Task: estimate the DFT-r2SCAN result for orthorhombic Ag₃VO₄ in Pmn2₁.
Answer: electric field gradient (EFG) Vzz at vanadium nuclei 0.80 ×10²¹ V/m², (Vxx − Vyy)/Vzz at the V site 0.31, magnitude of the V quadrupole coupling constant 1.01 MHz and highest nuclear quadrupole resonance frequency of vanadium 0.215 MHz

Task: estimate the r2SCAN+rVV10 result for monoclinic BaHg₂Br₆ in C2/c.
Answer: electric field gradient (EFG) Vzz at barium nuclei -4.01 ×10²¹ V/m², (Vxx − Vyy)/Vzz at the Ba site 0.47, magnitude of the Ba quadrupole coupling constant 22.9 MHz and highest nuclear quadrupole resonance frequency of barium 11.9 MHz

Task: estimate the r2SCAN+U result for PbTiF5 in C2/c.
Answer: electric field gradient (EFG) Vzz at lead nuclei 2.26 ×10²¹ V/m², (Vxx − Vyy)/Vzz at the Pb site 0.61, electric field gradient (EFG) Vzz at titanium nuclei 3.30 ×10²¹ V/m², (Vxx − Vyy)/Vzz at the Ti site 0.62, magnitude of the Ti quadrupole coupling constant 19.7 MHz and highest nuclear quadrupole resonance frequency of titanium 4.05 MHz

Q: What does DFT-r2SCAN give for Ca5Pd4Ag in P4/mmm?
A: The electric field gradient (EFG) Vzz at silver nuclei is 0.81 ×10²¹ V/m² and the (Vxx − Vyy)/Vzz at the Ag site is 0.00.

Task: estimate the DFT-r2SCAN result for cubic LaCu₇O₁₂ in Im-3.
Answer: electric field gradient (EFG) Vzz at lanthanum nuclei 0.00 ×10²¹ V/m², electric field gradient (EFG) Vzz at oxygen nuclei -14.2 ×10²¹ V/m², (Vxx − Vyy)/Vzz at the O site 0.15, magnitude of the O quadrupole coupling constant 8.80 MHz and highest nuclear quadrupole resonance frequency of oxygen 2.63 MHz

Task: estimate the DFT-r2SCAN result for Cs3YAc2O6 in C2/m.
Answer: electric field gradient (EFG) Vzz at yttrium nuclei 6.90 ×10²¹ V/m², (Vxx − Vyy)/Vzz at the Y site 0.06, electric field gradient (EFG) Vzz at actinium nuclei 52.4 ×10²¹ V/m² and (Vxx − Vyy)/Vzz at the Ac site 0.02

Q: What does DFT-r2SCAN give for L12 TmAl₃?
A: The electric field gradient (EFG) Vzz at thulium nuclei is 0.00 ×10²¹ V/m², the electric field gradient (EFG) Vzz at aluminum nuclei is 2.08 ×10²¹ V/m², the (Vxx − Vyy)/Vzz at the Al site is 0.00, the magnitude of the Al quadrupole coupling constant is 7.37 MHz and the highest nuclear quadrupole resonance frequency of aluminum is 2.21 MHz.

Q: What does DFT-r2SCAN give for tetragonal Ba₂Cu₃InGe₄ in P-4m2?
A: The electric field gradient (EFG) Vzz at barium nuclei is 4.44 ×10²¹ V/m², the (Vxx − Vyy)/Vzz at the Ba site is 0.82, the magnitude of the Ba quadrupole coupling constant is 25.3 MHz, the highest nuclear quadrupole resonance frequency of barium is 14.0 MHz, the electric field gradient (EFG) Vzz at indium nuclei is -4.98 ×10²¹ V/m² and the (Vxx − Vyy)/Vzz at the In site is 0.00.

Task: estimate the r2SCAN+rVV10 result for monoclinic RbPaAt₆ in C2/m.
Answer: electric field gradient (EFG) Vzz at rubidium nuclei -1.65 ×10²¹ V/m², (Vxx − Vyy)/Vzz at the Rb site 0.47, magnitude of the Rb quadrupole coupling constant 5.32 MHz, highest nuclear quadrupole resonance frequency of rubidium 2.75 MHz, electric field gradient (EFG) Vzz at protactinium nuclei 5.61 ×10²¹ V/m² and (Vxx − Vyy)/Vzz at the Pa site 0.32

Q: What does DFT-r2SCAN give for Cu4Au2Al in Cmmm?
A: The electric field gradient (EFG) Vzz at aluminum nuclei is -1.54 ×10²¹ V/m², the (Vxx − Vyy)/Vzz at the Al site is 0.30, the magnitude of the Al quadrupole coupling constant is 5.45 MHz and the highest nuclear quadrupole resonance frequency of aluminum is 1.61 MHz.

Q: What does DFT-r2SCAN give for Y3IrPt2Zn3 in P-62m?
A: The electric field gradient (EFG) Vzz at yttrium nuclei is 1.10 ×10²¹ V/m², the (Vxx − Vyy)/Vzz at the Y site is 0.63, the electric field gradient (EFG) Vzz at zinc nuclei is 2.75 ×10²¹ V/m², the (Vxx − Vyy)/Vzz at the Zn site is 0.21, the magnitude of the Zn quadrupole coupling constant is 8.12 MHz and the highest nuclear quadrupole resonance frequency of zinc is 2.41 MHz.

Task: estimate the DFT-r2SCAN result for orthorhombic HfIrGa₂ in Cmcm.
Answer: electric field gradient (EFG) Vzz at hafnium nuclei -19.3 ×10²¹ V/m², electric field gradient (EFG) Vzz at gallium nuclei 3.83 ×10²¹ V/m² and (Vxx − Vyy)/Vzz at the Ga site 0.14

Task: estimate the DFT-r2SCAN result for hexagonal Mg₃CuGa₃Ge₂ in P-62m.
Answer: electric field gradient (EFG) Vzz at germanium nuclei -6.57 ×10²¹ V/m², (Vxx − Vyy)/Vzz at the Ge site 0.00, magnitude of the Ge quadrupole coupling constant 31.2 MHz and highest nuclear quadrupole resonance frequency of germanium 5.19 MHz

Q: What does DFT-r2SCAN give for orthorhombic Zr₂MoGe₆ in C222?
A: The electric field gradient (EFG) Vzz at zirconium nuclei is 3.11 ×10²¹ V/m², the (Vxx − Vyy)/Vzz at the Zr site is 0.14, the magnitude of the Zr quadrupole coupling constant is 13.3 MHz, the highest nuclear quadrupole resonance frequency of zirconium is 3.96 MHz, the electric field gradient (EFG) Vzz at molybdenum nuclei is -3.59 ×10²¹ V/m² and the (Vxx − Vyy)/Vzz at the Mo site is 0.35.

Task: estimate the r2SCAN+rVV10 result for triclinic C₂₂H₁₆N₂O₂ in P-1.
Answer: electric field gradient (EFG) Vzz at oxygen nuclei -15.4 ×10²¹ V/m², (Vxx − Vyy)/Vzz at the O site 0.24, magnitude of the O quadrupole coupling constant 9.52 MHz, highest nuclear quadrupole resonance frequency of oxygen 2.82 MHz, electric field gradient (EFG) Vzz at nitrogen nuclei -6.36 ×10²¹ V/m² and (Vxx − Vyy)/Vzz at the N site 0.38

Q: What does DFT-r2SCAN give for orthorhombic Sr₃Pd₂Al₂ in Pbcm?
A: The electric field gradient (EFG) Vzz at palladium nuclei is 10.5 ×10²¹ V/m², the (Vxx − Vyy)/Vzz at the Pd site is 0.81, the magnitude of the Pd quadrupole coupling constant is 167 MHz and the highest nuclear quadrupole resonance frequency of palladium is 45.6 MHz.

Q: What does DFT-r2SCAN give for TiIr3Ga2 in Cmmm?
A: The electric field gradient (EFG) Vzz at titanium nuclei is 1.14 ×10²¹ V/m², the (Vxx − Vyy)/Vzz at the Ti site is 0.03, the magnitude of the Ti quadrupole coupling constant is 6.83 MHz and the highest nuclear quadrupole resonance frequency of titanium is 1.46 MHz.

Task: estimate the DFT-r2SCAN result for Sc2ZrCu3 in Cmmm.
Answer: electric field gradient (EFG) Vzz at scandium nuclei 0.63 ×10²¹ V/m², (Vxx − Vyy)/Vzz at the Sc site 0.48, magnitude of the Sc quadrupole coupling constant 3.35 MHz, highest nuclear quadrupole resonance frequency of scandium 0.701 MHz, electric field gradient (EFG) Vzz at zirconium nuclei -3.71 ×10²¹ V/m² and (Vxx − Vyy)/Vzz at the Zr site 0.18

Q: What does r2SCAN+U give for tetragonal Sr₂NiWO₆?
A: The electric field gradient (EFG) Vzz at strontium nuclei is -3.71 ×10²¹ V/m², the (Vxx − Vyy)/Vzz at the Sr site is 0.00, the magnitude of the Sr quadrupole coupling constant is 27.4 MHz, the highest nuclear quadrupole resonance frequency of strontium is 4.56 MHz, the electric field gradient (EFG) Vzz at nickel nuclei is 0.60 ×10²¹ V/m² and the (Vxx − Vyy)/Vzz at the Ni site is 0.01.

Q: What does DFT-r2SCAN give for tetragonal CaZn₄Al₂ in I4/mmm?
A: The electric field gradient (EFG) Vzz at calcium nuclei is -0.05 ×10²¹ V/m², the (Vxx − Vyy)/Vzz at the Ca site is 0.00, the magnitude of the Ca quadrupole coupling constant is 0.046 MHz, the highest nuclear quadrupole resonance frequency of calcium is 0.010 MHz, the electric field gradient (EFG) Vzz at zinc nuclei is 1.24 ×10²¹ V/m² and the (Vxx − Vyy)/Vzz at the Zn site is 0.31.

Q: What does r2SCAN+rVV10 give for monoclinic Rb₂AgSbS₄ in P2₁/c?
A: The electric field gradient (EFG) Vzz at silver nuclei is 5.67 ×10²¹ V/m², the (Vxx − Vyy)/Vzz at the Ag site is 0.23, the electric field gradient (EFG) Vzz at antimony nuclei is 3.28 ×10²¹ V/m², the (Vxx − Vyy)/Vzz at the Sb site is 0.70, the magnitude of the Sb quadrupole coupling constant is 43.1 MHz and the highest nuclear quadrupole resonance frequency of antimony is 12.0 MHz.

Task: estimate the r2SCAN+rVV10 result for Pd5RhTe12 in C2/m.
Answer: electric field gradient (EFG) Vzz at rhodium nuclei 3.54 ×10²¹ V/m² and (Vxx − Vyy)/Vzz at the Rh site 0.03

Q: What does DFT-r2SCAN give for orthorhombic ScZr₂Al in Cmcm?
A: The electric field gradient (EFG) Vzz at scandium nuclei is -0.24 ×10²¹ V/m², the (Vxx − Vyy)/Vzz at the Sc site is 0.40, the magnitude of the Sc quadrupole coupling constant is 1.28 MHz, the highest nuclear quadrupole resonance frequency of scandium is 0.270 MHz, the electric field gradient (EFG) Vzz at zirconium nuclei is 2.16 ×10²¹ V/m² and the (Vxx − Vyy)/Vzz at the Zr site is 0.56.

Q: What does DFT-r2SCAN give for Hf5Sn3S in P63/mcm?
A: The electric field gradient (EFG) Vzz at tin nuclei is 12.2 ×10²¹ V/m², the (Vxx − Vyy)/Vzz at the Sn site is 0.56, the electric field gradient (EFG) Vzz at sulfur nuclei is -3.86 ×10²¹ V/m², the (Vxx − Vyy)/Vzz at the S site is 0.00, the magnitude of the S quadrupole coupling constant is 6.48 MHz and the highest nuclear quadrupole resonance frequency of sulfur is 3.24 MHz.